DFT results

titanium tantalum silicide (TiTaSi4) (F222); optB86b-vdW; volume of the conventional unit cell (24 atoms): 344.4 Å³; volume per atom: 14.35 Å³
LaNiSi2 (Cmcm); r²SCAN; unit cell volume: 287.8 Å³; number of formula units Z: 4; volume per atom: 17.99 Å³
CaSnPb3S5 (Imm2); PET-MAD-S 1.6 (machine-learned potential); volume of the unit cell (Z = 2): 516.1 Å³
titanium orthosilicate (TiSiO4) (Pmma); DFT-LDA; volume of the conventional unit cell (Z = 2): 241.8 Å³